DFT results

Ti₆Os₂Zn (I4/mmm)
functional: r2SCAN+rVV10
magnetic moment per formula unit: 0.00 μB

K₂MnI₆ (P2₁/c)
functional: r2SCAN
total magnetic moment per formula unit: 3.00 μB

Ra2InZrO6 (Fm-3m)
functional: r2SCAN
net moment: 1.0 μB/formula unit

Sr₄Nb₃O₁₀ (I4/mmm)
functional: r2SCAN
net magnetisation: 0.00 μB per formula unit